First-principles data

r2SCAN with HSE06 band edges gives a missing Zr atom in tetragonal Zr3SiO8 (I-42m) (4d position, fractional coordinates 0, 0.5, 0.25) (remark: further charges may be stable) a (-3/-4) transition level above the valence band of 1.73 eV and a (-3/-4) transition level below the conduction band of 3.93 eV.

r2SCAN with HSE06 band edges predicts that substitutional Li on the Mg site in orthorhombic Rb4Mg3H10 (Cmce) (site at 0 0 0, multiplicity 4, Wyckoff letter a) has a (+1/-1) transition level above the valence band of 2.09 eV and a (+1/-1) transition level below the conduction band of 2.38 eV.

r2SCAN+rVV10 with HSE06 band edges predicts that a Ba interstitial in monoclinic BaCa5Te6 (C2/m) (remark: further charges may be stable) has a (+1/0) donor level above the valence band of 2.04 eV and a (+1/0) donor level below the conduction band of 0.22 eV.

PBE0 predicts that a defect pair of substitutional C on the Al site and substitutional Hf on the Al site in α-Al2O3 (remark: C_Al–Hf_Al(0) has rearranged away from the named sites; C_Al–Hf_Al(-2) has rearranged away from the named sites) has a (0/-2) transition level above the valence band of 6.25 eV.

r2SCAN with HSE06 band edges predicts that antisite Mg on the Al sublattice in CaTi2O4-type MgAl2O4 (remark: further charges may be stable) has a (0/-1) acceptor level above the valence band of 1.47 eV and a (0/-1) acceptor level below the conduction band of 5.65 eV.

r2SCAN with HSE06 band edges gives a missing Ga atom in tetragonal ZnGa2Se4 (P-42m) (remark: further charges may be stable) a (+1/0) donor level above the valence band of 0.94 eV, a (+1/0) donor level below the conduction band of 1.23 eV, a (0/-1) acceptor level above the valence band of 1.09 eV, a (0/-1) acceptor level below the conduction band of 1.08 eV, a (-2/-3) triple acceptor level above the valence band of 1.94 eV and a (-2/-3) triple acceptor level below the conduction band of 0.23 eV.

r2SCAN with HSE06 band edges gives substitutional N on the O site in triclinic Ba3Nb2O2(PO4)4 (P-1) (site multiplicity 2, Wyckoff letter i, coordinates 0.05, 0.19, 0.22) a (+2/+1) double donor level above the valence band of 1.49 eV, a (+2/+1) double donor level below the conduction band of 3.41 eV, a (+1/0) donor level above the valence band of 1.67 eV, a (+1/0) donor level below the conduction band of 3.23 eV, a (0/-1) acceptor level above the valence band of 2.03 eV and a (0/-1) acceptor level below the conduction band of 2.86 eV.

HSE06 gives substitutional O on the F site in rhombohedral SrCaF4 (R-3m) (multiplicity 6, Wyckoff letter c, fractional position 0, 0, 0.38) a (+2/+1) double donor level above the valence band of 0.62 eV, a (+2/+1) double donor level below the conduction band of 8.42 eV, a (+1/0) donor level above the valence band of 2.22 eV, a (+1/0) donor level below the conduction band of 6.82 eV, a (0/-1) acceptor level above the valence band of 4.14 eV and a (0/-1) acceptor level below the conduction band of 4.90 eV.

HSE06 predicts that a missing Nb atom in CNAS (Ca3Al3NbSi2O14) has a (+3/+2) triple donor level above the valence band of 0.93 eV, a (+3/+2) triple donor level below the conduction band of 4.66 eV, a (0/-1) acceptor level above the valence band of 1.80 eV and a (0/-1) acceptor level below the conduction band of 3.79 eV.

r2SCAN+rVV10 with HSE06 band edges gives substitutional Co on the Zn site in hexagonal ZnTe (P63mc) a (0/-1) acceptor level above the valence band of 1.36 eV and a (0/-1) acceptor level below the conduction band of 0.99 eV.

HSE06 predicts that substitutional F on the O site in rhombohedral Bi6TeO12 (R-3) (18f site, fractional coordinates 0.04, 0.2, 0.39) has a (+1/-1) transition level above the valence band of 2.34 eV and a (+1/-1) transition level below the conduction band of 1.19 eV.

DD-RSH-CAM gives Y on Zr's site in Y4Zr3O12 (P-1) (site 2i at 0.15 0.6 0.33) a (+1/-1) transition level above the valence band of 1.82 eV and a (+1/-1) transition level below the conduction band of 5.34 eV.